NiFe₂Ti (P4/mmm) / r2SCAN+SOC / orbital moments (spins along c, Ti): -0.008 μB / orbital moments (spins along c, Ni): 0.018 μB / orbital moments (spins along a, Ni): 0.021 μB
CaMnAl4SiO3(PO4)3(OH)5 (C2/m) / r2SCAN+U shifted to the HSE06 gap / refractive index at 589 nm (along b): 1.65 / refractive index at 589 nm (at 30° from a): 1.66 / refractive index at 589 nm (at 54° from c): 1.67